We ran r2SCAN+rVV10 on the tetragonal ZnSnAs$_2$ (110)/cubic CuI (110) heterointerface (remark: not checked against measurements) and found that its band offset VBM(ZnSnAs$_2$) − VBM(CuI) is -0.20 eV and its band offset CBM(ZnSnAs$_2$) − CBM(CuI) is -1.46 eV. When I-42d CuAlS2(110) on I-42d ZnGeP2(110) is calculated with r2SCAN+rVV10 with dielectric-dependent hybrid r2SCAN band edges (remark: not checked against measurements), the band offset VBM(CuAlS$_2$) − VBM(ZnGeP$_2$) is -0.79 eV and the band offset CBM(CuAlS$_2$) − CBM(ZnGeP$_2$) is 0.76 eV.